First-principles data

rhombohedral GeNH₆F [R3m, rhombohedral]; rVV10; unit-cell volume (hexagonal axes, 27 atoms) 282.7 Å³
Zn3Cd5Se4Te4 [Cm]; r²SCAN; cell volume V 943.7 Å³; number of formula units Z 2
orthorhombic LaCoO₃ (lanthanum cobalt oxide) [Pnma, orthorhombic]; r²SCAN+U; conventional cell volume 231.4 Å³; number of formula units Z 4
K3NbO2SeS [Cmc21]; r²SCAN; unit cell volume (Z = 4) 903.4 Å³